Simulation summary

According to r²SCAN, Zr6RuAs2 [P-62m] has an E_hull of 62 meV per atom, a cohesion energy of 5.95 eV per atom, an electronic density of states at the Fermi level N(EF) of 1.07 per eV per atom, a Sommerfeld constant without mass enhancement of 22.77 mJ/(mol K²) and a mass per unit volume of 7.40 g/cm³.
At the r²SCAN level, cubic Th2Rh6B [Fm-3m] shows an E_hull of 0.0 meV per atom, a cohesion energy of 6.56 eV per atom, an electronic density of states at the Fermi level N(EF) of 0.74 per eV per atom, a Sommerfeld constant without mass enhancement of 15.66 mJ/(mol K²), a mass per unit volume of 12.51 g/cm³ and a formation enthalpy with spin-orbit coupling of -0.930 eV per atom.
According to r²SCAN, tetragonal LaMnCoGe2 [I-4m2] has an E_hull of 15 meV per atom, a cohesion energy of 4.51 eV per atom, an electronic density of states at the Fermi level N(EF) of 0.17 per eV per atom, a Sommerfeld constant without mass enhancement of 1.95 mJ/(mol K²) and a mass per unit volume of 7.17 g/cm³.
At the r²SCAN level, hexagonal LaRh6P4 [P-6m2] shows an E_hull of 79 meV per atom, a cohesion energy of 5.50 eV per atom, an electronic density of states at the Fermi level N(EF) of 0.45 per eV per atom, a Sommerfeld constant without mass enhancement of 11.7 mJ/(mol K²) and a mass per unit volume of 9.13 g/cm³.
According to r²SCAN, orthorhombic La3Ag4Zn4 [Immm] has an E_hull of 38 meV per atom, a cohesion energy of 2.95 eV per atom, an electronic density of states at the Fermi level N(EF) of 0.79 per eV per atom, a Sommerfeld constant without mass enhancement of 20.5 mJ/(mol K²) and a mass per unit volume of 7.41 g/cm³.
According to r²SCAN, monoclinic MnRuIr3 [C2/m] has an E_hull of 52 meV per atom, a cohesion energy of 6.34 eV per atom, an electronic density of states at the Fermi level N(EF) of 0.84 per eV per atom, a Sommerfeld constant without mass enhancement of 9.95 mJ/(mol K²), a mass per unit volume of 17.51 g/cm³ and a formation enthalpy with spin-orbit coupling of -0.170 eV per atom.
At the r²SCAN level, monoclinic BaAgIn [C2/m] shows an E_hull of 58 meV per atom, a cohesion energy of 2.85 eV per atom, an electronic density of states at the Fermi level N(EF) of 0.43 per eV per atom, a Sommerfeld constant without mass enhancement of 3.06 mJ/(mol K²) and a mass per unit volume of 6.53 g/cm³.
At the r²SCAN level, tetragonal Hf9In2Ga [P4/mmm] shows an E_hull of 35 meV per atom, a cohesion energy of 5.61 eV per atom, an electronic density of states at the Fermi level N(EF) of 0.72 per eV per atom, a Sommerfeld constant without mass enhancement of 20.3 mJ/(mol K²), a mass per unit volume of 12.59 g/cm³ and a formation enthalpy with spin-orbit coupling of -0.202 eV per atom.
According to r2SCAN+rVV10, monoclinic Cs2CrPu2S6 [C2/m] has an E_hull of 48 meV per atom, a cohesion energy of 4.48 eV per atom, an electronic density of states at the Fermi level N(EF) of 0.59 per eV per atom, a Sommerfeld constant without mass enhancement of 15.4 mJ/(mol K²) and a mass per unit volume of 5.19 g/cm³.
According to r²SCAN, tetragonal MgVPd4 [P4/mmm] has an E_hull of 70 meV per atom, a cohesion energy of 4.18 eV per atom, an electronic density of states at the Fermi level N(EF) of 0.72 per eV per atom, a Sommerfeld constant without mass enhancement of 10.20 mJ/(mol K²) and a mass per unit volume of 9.28 g/cm³.
At the r²SCAN level, orthorhombic Co2RhIr2 [Cmmm] shows an E_hull of 60 meV per atom, a cohesion energy of 5.78 eV per atom, an electronic density of states at the Fermi level N(EF) of 1.01 per eV per atom, a Sommerfeld constant without mass enhancement of 11.95 mJ/(mol K²), a mass per unit volume of 15.55 g/cm³ and a formation enthalpy with spin-orbit coupling of 0.038 eV per atom.
Experiment gives PbSe (Fm-3m) a cohesive energy of 523 kJ/mol (heats of formation). Experiment gives PbSe (clausthalite, Fm-3m) a density of 8.1 g/cm³ (288 K). Experiment gives PbSe (cubic, Fm-3m) a formation enthalpy of -103 kJ/mol. At the r2SCAN+rVV10 level, CsCl-type PbSe shows an E_hull of 238 meV per atom, a cohesion energy of 3.33 eV per atom, an electronic density of states at the Fermi level N(EF) of 0.31 per eV per atom, a Sommerfeld constant without mass enhancement of 1.46 mJ/(mol K²), a mass per unit volume of 9.09 g/cm³ and a formation enthalpy with spin-orbit coupling of -0.338 eV per atom.
According to r²SCAN, cubic HfTiRu2 [Fm-3m] has an E_hull of 35 meV per atom, a cohesion energy of 6.73 eV per atom, an electronic density of states at the Fermi level N(EF) of 0.16 per eV per atom, a Sommerfeld constant without mass enhancement of 1.48 mJ/(mol K²), a mass per unit volume of 11.35 g/cm³ and a formation enthalpy with spin-orbit coupling of -0.821 eV per atom.
According to r²SCAN, tetragonal Eu2P3N7 [P-421m] has an E_hull of 0.0 meV per atom, a cohesion energy of 5.04 eV per atom, an electronic density of states at the Fermi level N(EF) of 0.14 per eV per atom, a Sommerfeld constant without mass enhancement of 4.1 mJ/(mol K²) and a mass per unit volume of 5.80 g/cm³.
At the r²SCAN level, Ta3C2 [R-3c] shows an E_hull of 61 meV per atom, a cohesion energy of 8.47 eV per atom, an electronic density of states at the Fermi level N(EF) of 0.50 per eV per atom, a Sommerfeld constant without mass enhancement of 5.85 mJ/(mol K²), a mass per unit volume of 14.72 g/cm³ and a formation enthalpy with spin-orbit coupling of -0.655 eV per atom.
According to r²SCAN, orthorhombic Pd3Se2 [Cmcm] has an E_hull of 76 meV per atom, a cohesion energy of 3.72 eV per atom, an electronic density of states at the Fermi level N(EF) of 0.54 per eV per atom, a Sommerfeld constant without mass enhancement of 6.40 mJ/(mol K²) and a mass per unit volume of 9.20 g/cm³.